{"compound": "monoclinic Ag5InTe6", "space_group": "C2/m", "method": "r2SCAN+rVV10", "energy above hull [meV/atom]": 50, "cohesive energy [eV/atom]": 2.89, "states at Fermi level [per eV per atom]": 0.40, "unenhanced Sommerfeld coefficient [mJ/(mol K²)]": 11.3, "density [g/cm³]": 7.76, "formation energy with spin-orbit coupling [eV/atom]": -0.098}
{"compound": "monoclinic MgCu6Al2", "space_group": "C2/c", "method": "r²SCAN", "energy above hull [meV/atom]": 76, "cohesive energy [eV/atom]": 3.72, "states at Fermi level [per eV per atom]": 0.25, "unenhanced Sommerfeld coefficient [mJ/(mol K²)]": 5.40, "density [g/cm³]": 6.60}
{"compound": "tetragonal PdPt3Zn4", "space_group": "I4/mmm", "method": "r²SCAN", "energy above hull [meV/atom]": 1, "cohesive energy [eV/atom]": 4.01, "states at Fermi level [per eV per atom]": 0.19, "unenhanced Sommerfeld coefficient [mJ/(mol K²)]": 3.60, "density [g/cm³]": 14.05, "formation energy with spin-orbit coupling [eV/atom]": -0.605}
{"compound": "Sc3Pt2Zn3", "space_group": "P-62m", "method": "r²SCAN", "energy above hull [meV/atom]": 67, "cohesive energy [eV/atom]": 4.28, "states at Fermi level [per eV per atom]": 0.61, "unenhanced Sommerfeld coefficient [mJ/(mol K²)]": 11.44, "density [g/cm³]": 8.26, "formation energy with spin-orbit coupling [eV/atom]": -0.793}
{"compound": "orthorhombic CaMgRhIn3", "space_group": "Pmma", "method": "r²SCAN", "energy above hull [meV/atom]": 5, "cohesive energy [eV/atom]": 3.29, "states at Fermi level [per eV per atom]": 0.35, "unenhanced Sommerfeld coefficient [mJ/(mol K²)]": 4.98, "density [g/cm³]": 6.35}
{"compound": "orthorhombic Sr2P3", "space_group": "Pnna", "method": "r²SCAN", "energy above hull [meV/atom]": 132, "cohesive energy [eV/atom]": 3.71, "states at Fermi level [per eV per atom]": 0.30, "unenhanced Sommerfeld coefficient [mJ/(mol K²)]": 3.50, "density [g/cm³]": 3.62}
{"compound": "BaZn2GaSi", "space_group": "I4mm", "method": "r²SCAN", "energy above hull [meV/atom]": 23, "cohesive energy [eV/atom]": 2.87, "states at Fermi level [per eV per atom]": 0.31, "unenhanced Sommerfeld coefficient [mJ/(mol K²)]": 3.70, "density [g/cm³]": 5.76}
{"compound": "MoAl6", "space_group": "Cmcm", "method": "r²SCAN", "energy above hull [meV/atom]": 120, "cohesive energy [eV/atom]": 3.99, "states at Fermi level [per eV per atom]": 0.37, "unenhanced Sommerfeld coefficient [mJ/(mol K²)]": 6.02, "density [g/cm³]": 3.68}
{"compound": "orthorhombic ScNbMo14", "space_group": "Cmmm", "method": "r²SCAN", "energy above hull [meV/atom]": 27, "cohesive energy [eV/atom]": 5.58, "states at Fermi level [per eV per atom]": 0.50, "unenhanced Sommerfeld coefficient [mJ/(mol K²)]": 18.7, "density [g/cm³]": 9.63}
{"compound": "Zr3RhAu2Zn3", "space_group": "P-62m", "method": "r²SCAN", "energy above hull [meV/atom]": 47, "cohesive energy [eV/atom]": 4.31, "states at Fermi level [per eV per atom]": 0.55, "unenhanced Sommerfeld coefficient [mJ/(mol K²)]": 11.70, "density [g/cm³]": 10.2, "formation energy with spin-orbit coupling [eV/atom]": -0.578}
{"compound": "orthorhombic Ca2IrCuAl4", "space_group": "Amm2", "method": "r²SCAN", "energy above hull [meV/atom]": 17, "cohesive energy [eV/atom]": 4.26, "states at Fermi level [per eV per atom]": 0.38, "unenhanced Sommerfeld coefficient [mJ/(mol K²)]": 7.28, "density [g/cm³]": 4.72, "formation energy with spin-orbit coupling [eV/atom]": -0.566}
{"compound": "tetragonal CrCo2Ni", "space_group": "P4/mmm", "method": "r²SCAN", "energy above hull [meV/atom]": 131, "cohesive energy [eV/atom]": 4.28, "states at Fermi level [per eV per atom]": 0.67, "unenhanced Sommerfeld coefficient [mJ/(mol K²)]": 6.32, "density [g/cm³]": 8.54}
{"compound": "tetragonal BaFeC", "space_group": "P4/nmm", "method": "r2SCAN+rVV10", "energy above hull [meV/atom]": 177, "cohesive energy [eV/atom]": 4.86, "states at Fermi level [per eV per atom]": 0.62, "unenhanced Sommerfeld coefficient [mJ/(mol K²)]": 4.41, "density [g/cm³]": 5.58}
{"compound": "Ti3ZnO", "space_group": "Cmcm", "method": "r²SCAN", "energy above hull [meV/atom]": 0.0, "cohesive energy [eV/atom]": 4.98, "states at Fermi level [per eV per atom]": 0.62, "unenhanced Sommerfeld coefficient [mJ/(mol K²)]": 7.25, "density [g/cm³]": 5.58}
{"compound": "rhombohedral Sc3Hf4TiN8", "space_group": "R-3m", "method": "r²SCAN", "energy above hull [meV/atom]": 19, "cohesive energy [eV/atom]": 7.08, "states at Fermi level [per eV per atom]": 0.26, "unenhanced Sommerfeld coefficient [mJ/(mol K²)]": 9.9, "density [g/cm³]": 9.31, "formation energy with spin-orbit coupling [eV/atom]": -2.045}
{"compound": "HfZrPt", "space_group": "Pnma", "method": "r²SCAN", "energy above hull [meV/atom]": 0.0, "cohesive energy [eV/atom]": 6.75, "states at Fermi level [per eV per atom]": 0.62, "unenhanced Sommerfeld coefficient [mJ/(mol K²)]": 4.41, "density [g/cm³]": 12.51, "formation energy with spin-orbit coupling [eV/atom]": -0.858}
{"compound": "rhombohedral YSc3Ni4", "space_group": "R-3m", "method": "r²SCAN", "energy above hull [meV/atom]": 33, "cohesive energy [eV/atom]": 4.76, "states at Fermi level [per eV per atom]": 0.64, "unenhanced Sommerfeld coefficient [mJ/(mol K²)]": 12.08, "density [g/cm³]": 5.75}
{"compound": "Sr6ZnGa3", "space_group": "P21/m", "method": "r²SCAN", "energy above hull [meV/atom]": 62, "cohesive energy [eV/atom]": 2.36, "states at Fermi level [per eV per atom]": 0.89, "unenhanced Sommerfeld coefficient [mJ/(mol K²)]": 21.0, "density [g/cm³]": 3.70}
{"compound": "tetragonal Sc2GaAl2", "space_group": "P4/mbm", "method": "r²SCAN", "energy above hull [meV/atom]": 109, "cohesive energy [eV/atom]": 4.10, "states at Fermi level [per eV per atom]": 0.49, "unenhanced Sommerfeld coefficient [mJ/(mol K²)]": 5.75, "density [g/cm³]": 3.71}
{"compound": "orthorhombic La3Ni2Ga2", "space_group": "Pbcm", "method": "r²SCAN", "energy above hull [meV/atom]": 9, "cohesive energy [eV/atom]": 4.36, "states at Fermi level [per eV per atom]": 0.66, "unenhanced Sommerfeld coefficient [mJ/(mol K²)]": 10.85, "density [g/cm³]": 7.14}
{"compound": "Cs2Au3Sb4", "space_group": "Fmmm", "method": "r2SCAN+rVV10", "energy above hull [meV/atom]": 34, "cohesive energy [eV/atom]": 3.02, "states at Fermi level [per eV per atom]": 0.25, "unenhanced Sommerfeld coefficient [mJ/(mol K²)]": 5.40, "density [g/cm³]": 7.30, "formation energy with spin-orbit coupling [eV/atom]": -0.342}
{"compound": "monoclinic Ba2Ga3Bi2", "space_group": "C2/m", "method": "r2SCAN+rVV10", "energy above hull [meV/atom]": 88, "cohesive energy [eV/atom]": 3.29, "states at Fermi level [per eV per atom]": 0.32, "unenhanced Sommerfeld coefficient [mJ/(mol K²)]": 5.32, "density [g/cm³]": 6.88, "formation energy with spin-orbit coupling [eV/atom]": -0.614}
{"compound": "monoclinic SrLaPdGe2", "space_group": "C2/m", "method": "r²SCAN", "energy above hull [meV/atom]": 20, "cohesive energy [eV/atom]": 4.40, "states at Fermi level [per eV per atom]": 0.54, "unenhanced Sommerfeld coefficient [mJ/(mol K²)]": 6.35, "density [g/cm³]": 6.37}
{"compound": "orthorhombic SrRhSi2", "space_group": "Cmcm", "method": "r²SCAN", "energy above hull [meV/atom]": 62, "cohesive energy [eV/atom]": 4.85, "states at Fermi level [per eV per atom]": 0.32, "unenhanced Sommerfeld coefficient [mJ/(mol K²)]": 3.08, "density [g/cm³]": 5.13}